DFT results

Sr5InGe2 (I4/mcm) by r²SCAN => Sr 4d partial density of states at the Fermi level per eV per Sr atom 0.18, In 5s partial density of states at the Fermi level per eV per In atom 0.002, In 5p partial density of states at the Fermi level per eV per In atom 0.61, Ge 4s partial density of states at the Fermi level per eV per Ge atom 0.002, Ge 4p partial density of states at the Fermi level per eV per Ge atom 0.34
La3Ni2Al7 (R-3m) by r²SCAN => La 5d partial density of states at the Fermi level per eV per La atom 0.68, La 4f partial density of states at the Fermi level per eV per La atom 0.079, Ni 3d partial density of states at the Fermi level per eV per Ni atom 0.45, Al 3p partial density of states at the Fermi level per eV per Al atom 0.30